Calculated properties

Formula & Symmetry & Case & Functional & Remark & Result \\
\hline
AgInCr$_{4}$Se$_{8}$ & F-43m, No. 216 & (111) facet & r2SCAN meta-GGA & may be polar & surface energy per unit area 0.7 J m-2 \\
hexagonal La(0001) on top of NbAs$_{2}$(001) & - & - & r2SCAN+rVV10 & - & work of separation (WoS) 3.81 J m-2; shortest interatomic distance across the interface 2.77 Å; work function of the film minus that of the substrate -2.00 eV \\
PZT 20/80 & Cmm2, No. 35 & - & r2SCAN meta-GGA & - & volume per atom 13 Å^3/atom \\
NiCu$_{3}$Ag$_{2}$ & P-3m1, No. 164 & - & r2SCAN meta-GGA & - & lowest Γ-point phonon frequency excluding acoustic modes (imaginary reported as negative) 48.01 cm^-1 \\
Ir$_{5}$Sn$_{7}$ & I4mm, No. 107 & (211) facet, outermost layer a half layer of Sn, subsurface Sn and IrSn and, on the other side, outermost layer a half layer of Sn, subsurface IrSn$_{2}$ & r2SCAN meta-GGA & - & surface energy averaged over both terminations 1.18 J m-2; mean direction-averaged surface stress (tensile positive) 1.6 N/m \\
ScPdGe & P-62m & - & r2SCAN meta-GGA & - & bulk modulus B$_{0}$ 132 GPa \\
HfMnRh$_{2}$ & P4/mmm, No. 123 & - & r2SCAN meta-GGA & - & volume per atom 16 Å^3/atom \\
La3NBr6 & Pbca & - & r2SCAN+rVV10 shifted to the HSE06 gap & - & n (E ∥ a, λ = 589 nm) 2.16; index of refraction along b at a wavelength of 589 nm 2.16; refractive index at 589 nm for light polarized along c 2.14 \\